{"compound": "monoclinic V₂Ti₂O₇", "space_group": "C2/m", "method": "r²SCAN+U", "volume of the unit cell (Z = 2) [Å³]": 266.6}
{"compound": "rhombohedral Ga₇N₃As₃Bi", "space_group": "R3m", "method": "LDA", "cell volume V (hexagonal axes) [Å³]": 753.7, "number of formula units Z": 3}
{"compound": "tetragonal Zr₈Si", "space_group": "I4/mmm", "method": "r2SCAN", "cell volume (Z = 2) [Å³]": 391.3}
{"compound": "tetragonal NiIn₅", "space_group": "P4/mmm", "method": "OFR2", "unit cell volume (Z = 1) [Å³]": 132.1, "volume per atom [Å³]": 22.02}
{"compound": "Ga5AsSb4", "space_group": "I-4", "method": "PBEsol+D3", "volume of the conventional unit cell [Å³]": 545.4, "number of atoms in the cell": 20}
{"compound": "tetragonal AlIn₂SbAs₂", "space_group": "I-4m2", "method": "LDA", "unit cell volume (12 atoms) [Å³]": 330.7}
{"compound": "monoclinic Al₄ZrBaSi₂Ge₂", "space_group": "P2/m", "method": "MACE-MPA-0 (machine-learned potential)", "unit-cell volume [Å³]": 214.4, "number of atoms in the cell": 10}
{"compound": "hexagonal Pt₂Nb₃", "space_group": "P6₃/mmc", "method": "PBEsol", "unit cell volume [Å³]": 189.3, "number of formula units Z": 2}
{"compound": "tetragonal VMg₂O₄", "space_group": "I4/mmm", "method": "r²SCAN+U", "unit cell volume [Å³]": 149.5, "number of atoms in the cell": 14, "volume per atom [Å³]": 10.68}
{"compound": "rhombohedral LaRb₂S₂", "space_group": "R-3m", "method": "r²SCAN+rVV10", "volume of the unit cell (hexagonal axes) [Å³]": 580.8, "number of atoms in the cell": 15}
{"compound": "Mo3S3Se2Te", "space_group": "Cm", "method": "r²SCAN+D3(BJ)", "conventional cell volume [Å³]": 360.8, "number of atoms in the cell": 18}
{"compound": "Ba2WMoO8", "space_group": "I-4", "method": "r²SCANh", "unit cell volume [Å³]": 401.3, "number of formula units Z": 2}
{"compound": "L10 PdFe", "method": "r2SCAN", "unit cell volume [Å³]": 27.40, "number of atoms in the cell": 2, "volume per atom [Å³]": 13.70}
{"compound": "gamma′-AlNi3", "space_group": "Pm-3m", "method": "EAM (force field)", "unit cell volume (Z = 1) [Å³]": 48.47}
{"compound": "rhombohedral In₃TlSc₄Se₈", "space_group": "R-3m", "method": "r2SCAN", "cell volume V (hexagonal axes, Z = 3) [Å³]": 1233, "volume per atom [Å³]": 25.68}
{"compound": "In3NPAs", "space_group": "P3m1", "method": "r2SCAN", "unit cell volume (Z = 1) [Å³]": 138.0}